Simulation summary

| formula | symmetry | functional | result |
|---|---|---|---|
| BaSrMgRh | R3m | r2SCAN+rVV10 | states at the Fermi level per eV per atom of its element (Ba 5d) 0.62; states at the Fermi level per eV per atom of its element (Sr 4d) 0.58; states at the Fermi level per eV per atom of its element (Rh 4d) 0.36 |
| ZrCo6Ga6 | No. 71 | r²SCAN | states at the Fermi level per eV per atom of its element (Zr 4d) 0.41; states at the Fermi level per eV per atom of its element (Co 3d) 0.36; states at the Fermi level per eV per atom of its element (Ga 4s) 0.011; states at the Fermi level per eV per atom of its element (Ga 4p) 0.078 |
| Sc6Co2Au | No. 71 | r²SCAN | states at the Fermi level per eV per atom of its element (Sc 3d) 0.81; states at the Fermi level per eV per atom of its element (Co 3d) 0.52; states at the Fermi level per eV per atom of its element (Au 5d) 0.067 |
| V8Ga2C3N3 | No. 164 | r²SCAN | states at the Fermi level per eV per atom of its element (V 3d) 0.84; states at the Fermi level per eV per atom of its element (Ga 4s) 0.008; states at the Fermi level per eV per atom of its element (Ga 4p) 0.078; states at the Fermi level per eV per atom of its element (C 2p) 0.027; states at the Fermi level per eV per atom of its element (N 2p) 0.15 |
| V3Mo2Cr2 | C2/m | r²SCAN | states at the Fermi level per eV per atom of its element (V 3d) 0.95; states at the Fermi level per eV per atom of its element (Mo 4d) 0.39; states at the Fermi level per eV per atom of its element (Cr 3d) 0.49 |
| Y2MgZn6 | No. 164 | r²SCAN | states at the Fermi level per eV per atom of its element (Y 4d) 1.53; states at the Fermi level per eV per atom of its element (Zn 3d) 0.011 |
| ScFe3Ge2 | P63/mmc | r²SCAN | states at the Fermi level per eV per atom of its element (Sc 3d) 0.64; states at the Fermi level per eV per atom of its element (Fe 3d) 0.73; states at the Fermi level per eV per atom of its element (Ge 4s) 0.023; states at the Fermi level per eV per atom of its element (Ge 4p) 0.23 |
| HfPd5Sn | No. 123 | r²SCAN | states at the Fermi level per eV per atom of its element (Hf 5d) 0.17; states at the Fermi level per eV per atom of its element (Pd 4d) 0.094; states at the Fermi level per eV per atom of its element (Sn 5s) 0.063; states at the Fermi level per eV per atom of its element (Sn 5p) 0.43 |